DFT results

Within r2SCAN+rVV10, C24H18Cl4Mn2N12 [P-1] is found to have a magnetization M of 0.0 μ_B/atom. Within HSE06 with r2SCAN's spin-orbit shift, monolayer PdSe2 stacked on monolayer PtSSe is found to have a calculated bandgap of PtSSe of 2.11 eV and a calculated bandgap of PdSe2 of 2.25 eV. Zr2ON2 [P1] was studied in r2SCAN shifted to the HSE06 gap, where its direct optical absorption onset E_onset at 1 μm⁻¹ equals 3.41 eV, its calculated onset energy in excess of the band gap E_g equals 0.65 eV, its direct optical absorption onset E_onset at 10 μm⁻¹ equals 3.82 eV, its direct absorption coefficient at 589 nm equals 0.00 per μm and its ideal solar cell efficiency for a 0.5 μm thick absorber with direct absorption only equals 2.6 %. Within hybrid DFT (HSE06), Ag2YF6 [C2/m] is found to have a calculated smallest direct band-gap energy E_g,dir of 0.89 eV. Within hybrid DFT (HSE06), Ba3WN4 [Pbca] is found to have a calculated bandgap energy of 2.9 eV. Within hybrid DFT (HSE06), TlMg(SO4)2 [R-3] is found to have a calculated smallest direct band-gap energy E_g,dir of 1.00 eV and a calculated E_g (with SOC) of 0.86 eV. Ba3SnCl8 [I4/mmm] was studied in r2SCAN+rVV10, where its calculated smallest direct band-gap energy E_g,dir equals 4.36 eV and its calculated E_g (with SOC) equals 3.98 eV. Within DFT (r2SCAN), Ga4Pt3Y [P4/mmm] is found to have a resistivity–mean free path product along the worst axis of 15.2 ×10⁻¹⁶ Ω m². Zn3BeSe4 [P-4m2] was studied in DFT (PBEsol), where its volume per atom equals 21 Å³ per atom. Within DFT (r2SCAN), a (100)-oriented surface of CdAg2SiSe2S2 [C2] (top layer half a layer of Ag, then Se) is found to have an isotropic part of the surface stress tensor (positive for tension) of -0.1 N/m. Within r2SCAN+rVV10, amorphous 74.3SiO2·20.9ZrO2·4.7B2O3 (remark: a learned potential made the glass) is found to have a harmonic lattice specific heat C_V at 500 K of 0.832 J g⁻¹ K⁻¹ and a harmonic lattice specific heat C_V at 600 K of 0.883 J g⁻¹ K⁻¹. Within DFT (PBEsol), Ca2La2CuAgO8 [Amm2] is found to have a density of states within about 0.4 eV of the Fermi energy of 0.223 states/eV per atom. Within PET-MAD-S 1.6 (machine-learned potential), AlNaSe2 [I-42d] is found to have a c44 of 20.16 GPa, a Poisson's ratio (Voigt–Reuss–Hill average) of 0.385, a polycrystalline longitudinal sound velocity of 3.529 km s⁻¹, a polycrystalline transverse sound velocity of 1.529 km s⁻¹ and a Debye characteristic temperature from elastic data of 173.2 K. 1T-PtSe2 [P-3m1] was studied in HSE06+D3, where its crystal density equals 10.26 g/cc and its energy above the convex hull of competing phases equals -118 meV atom⁻¹. Experiment gives it a density of 9.53 g/cm³. Within r2SCAN+rVV10, Bi2InLiCs2 [Ibam] is found to have an electric field gradient V_zz at Cs of -2.06 ×10²¹ V/m², a η_Q(Cs) of 0.35, a Cs quadrupolar coupling magnitude of 0.171 MHz, a maximum cesium nuclear quadrupole resonance (NQR) frequency of 0.036 MHz, an electric field gradient V_zz at Li of -0.057 ×10²¹ V/m² and a η_Q(Li) of 1. Within DFT (r2SCAN), BeHgS2 [I-42d] (at a temperature of 300 K) is found to have a median mean free path (MFP) of heat-conducting phonons of 23 nm, a median group velocity v_g of the heat carriers of 2.0 km s⁻¹ and a median relaxation time τ of the heat carriers of 14 ps. P63/mmc Ti3SiC2(0001) on I41/amd GdVO4(110) was studied in r2SCAN+rVV10 (remark: this method failed a lab check: work of separation), where its work per unit area to separate the interface into two free surfaces equals 2.83 J m-2. Within rSCAN, InAgAu [F-43m] is found to have a ΔE_f of -0.1 eV/atom. Within a learned potential, amorphous Si0.67Ta0.24Y0.09O1.561N0.343 is found to have a density (d) of 3.955 g/cc, an atomic number density ρ_0 of 69.128 atoms/nm³ and a mean coordination of the cations of 4.453. Within DFT (r2SCAN), AgNaKRbF6 [F-43m] is found to have a crystal density of 3.935 g/cc, a mean nearest-neighbour (NN) spacing of 2.276 angstrom, a cell parameter a of 8.543 angstrom and a mean distance d_avg of the 6 nearest atoms from the Ag site of 2.075 angstrom. Within DFT (r2SCAN), RuAgO4 [I41/a] is found to have a bulk elastic modulus of 57 GPa. Within PBEsol+DMFT, 1T-PdSe2 (initialized in the C2/m phase) is found to have a largest lasting magnetic moment of any d shell in the paramagnetic regime of 0.024 μ_B, a largest unscreened (instantaneous) d-shell local moment of 0.952 μ_B and a m*/m_band of 1.035. P63/mcm Zr5Al3C(10-11) on F-43m SiC(110) was studied in r2SCAN+rVV10, where its shortest nearest-neighbour distance across the interface equals 1.89 angstrom and its interfacial dipole equals -1.56 eV. C substituting for O paired with Ti substituting for Al in α-Al2O3 was studied in hybrid DFT (HSE06), where its binding energy of the complex (isolated defects minus complex) for neutral pair from neutral constituents equals 1.93 eV.